Simulation summary

Fe2O3 (Ia-3) | r²SCAN+U | number of electrons in occupied 3d states per Fe atom: 5.6 | Fe 3d-band center vs. VBM (occupied states): -5.91 eV | number of electrons in occupied 2p states per O atom: 5.2 | O 2p-band center vs. VBM (occupied states): -3.18 eV
Zr2ZnSb3 (P-4m2) | r2SCAN | number of electrons in occupied 5p states per Sb atom: 3.6 | centroid of the occupied Sb 5p PDOS (E$_{F}$ = 0): -2.71 eV
monoclinic MgPd$_{2}$Cu$_{2}$ (C2/m) | r2SCAN | number of electrons in occupied 4d states per Pd atom: 9.6 | centroid of the occupied Pd 4d PDOS (E$_{F}$ = 0): -2.98 eV | number of electrons in occupied 3d states per Cu atom: 9.8 | centroid of the occupied Cu 3d PDOS (E$_{F}$ = 0): -2.61 eV
LaCu2As2O4Te2 (C2/m) | r2SCAN | number of electrons in occupied 5d states per La atom: 1.1 | centroid of the occupied La 5d PDOS (E$_{F}$ = 0): -4.69 eV | number of electrons in occupied 4f states per La atom: 0.2 | centroid of the occupied La 4f PDOS (E$_{F}$ = 0): -3.53 eV | number of electrons in occupied 3d states per Cu atom: 9.8 | centroid of the occupied Cu 3d PDOS (E$_{F}$ = 0): -2.59 eV
hexagonal ScTa$_{6}$Sn$_{6}$ (P6/mmm) | r2SCAN | number of electrons in occupied 3d states per Sc atom: 1.9 | centroid of the occupied Sc 3d PDOS (E$_{F}$ = 0): -1.55 eV | number of electrons in occupied 5d states per Ta atom: 4.1 | centroid of the occupied Ta 5d PDOS (E$_{F}$ = 0): -2.33 eV | number of electrons in occupied 5s states per Sn atom: 1.3 | centroid of the occupied Sn 5s PDOS (E$_{F}$ = 0): -8.03 eV
orthorhombic EuCuIn$_{4}$ (Cmcm) | r2SCAN | number of electrons in occupied 5s states per In atom: 1.1 | centroid of the occupied In 5s PDOS (E$_{F}$ = 0): -5.57 eV | number of electrons in occupied 5p states per In atom: 2.0 | centroid of the occupied In 5p PDOS (E$_{F}$ = 0): -3.18 eV
Ba2PaAs3 (C2/m) | r²SCAN+rVV10 | number of electrons in occupied 5p states per Ba atom: 6.0 | Ba 5p-band center vs. VBM (occupied states): -12.71 eV | number of electrons in occupied 6d states per Pa atom: 2.9 | number of electrons in occupied 5f states per Pa atom: 1.6 | Pa 5f-band center vs. VBM (occupied states): -0.54 eV | number of electrons in occupied 4s states per As atom: 1.6
Zr6MnGa2 (P-62m) | r2SCAN | number of electrons in occupied 4d states per Zr atom: 3.0 | centroid of the occupied Zr 4d PDOS (E$_{F}$ = 0): -1.45 eV | number of electrons in occupied 3d states per Mn atom: 5.8 | centroid of the occupied Mn 3d PDOS (E$_{F}$ = 0): -2.19 eV | number of electrons in occupied 4s states per Ga atom: 1.2 | centroid of the occupied Ga 4s PDOS (E$_{F}$ = 0): -6.35 eV